Simulation summary

Ti2GeSi3 (C2221) by r2SCAN meta-GGA → volume of the conventional unit cell 346.3 Å³, number of atoms in the cell 24
Li2Al (Immm) by r2SCAN meta-GGA → volume of the conventional unit cell 95.03 Å³, number of formula units Z 2, volume per atom 15.84 Å³